M-europium orthotantalate; DFT-HSE06; calculated band gap: 3.4 eV
potassium fluoroselenite (P2_1/m); r2SCAN shifted to the HSE06 gap; refractive index at long wavelengths: 1.63; electronic permittivity: 2.66; refractive index at 589 nm: 1.66; birefringence at long wavelengths: 0.169; birefringence at 589 nm: 0.182; Abbe number: 35
Bi10Ca11 (I4/mmm); r2SCAN+rVV10; states at Fermi level with spin-orbit coupling: 0.18 per eV per atom
amorphous antimony-tellurium-selenium (17 at.% Sb, 47 at.% Te and 36 at.% Se); r2SCAN+rVV10 (remark: a learned potential made the glass); harmonic heat capacity (100 K): 0.186 J/(g K); harmonic heat capacity (150 K): 0.207 J/(g K); harmonic heat capacity (200 K): 0.216 J/(g K); harmonic heat capacity (250 K): 0.220 J/(g K); harmonic heat capacity (300 K): 0.223 J/(g K); harmonic heat capacity (400 K): 0.225 J/(g K)
AgAlCdTe3(110) surface (I-42d); DFT-r2SCAN; surface ionization energy: 5.6 eV
AsIn4P3 (P-43m); r2SCAN+rVV10 and r2SCAN; electron Frohlich coupling: 0.099; electron polaron binding: 3.9 meV; electron polaron mass: 0.061 m_e; hole Frohlich coupling: 0.265; hole polaron binding: 10 meV; hole polaron mass: 0.51 m_e
BrLi5O6 (C2/m); r2SCAN shifted to the HSE06 gap; onset of direct absorption at 1 per μm: 3.89 eV; calculated onset above band gap: 0.49 eV; onset of direct absorption at 10 per μm: 4.16 eV; direct absorption at 589 nm: 0.00 per μm; efficiency of an ideal solar cell 0.5 μm thick by direct absorption: 0.2 %
Co2Np (R3m); DFT-r2SCAN; plasma frequency: 1.11 eV; rms Fermi velocity: 0.77 ×10⁵ m/s; resistivity times mean free path: 37.4 ×10⁻¹⁶ Ω m²; lowest plasma frequency: 1.10 eV; highest plasma frequency: 1.11 eV; resistivity times mean free path along best axis: 34.3 ×10⁻¹⁶ Ω m²
MnOs2Sc2Sn (P-3m1); DFT-PBEsol; lowest optical phonon at the zone centre (negative if imaginary): 86.84 cm⁻¹
Li6Mn5O10 (Cm); r2SCAN+U; formation energy: -2.1 eV/atom
Au3Ca2In (Imm2); DFT-r2SCAN; reflectance (450 nm): 49 %; reflectance (550 nm): 52 %; reflectance (633 nm): 56 %; reflectance (650 nm): 57 %
LiMoO4Si (Cmcm); r2SCAN+U; mean electron effective mass: 1.30 m_e